Calculations on orthorhombic Al4Fe4ScSn4 [No. 42] with DFT (PBE) yield a total spin moment per formula unit of 0.00 μB.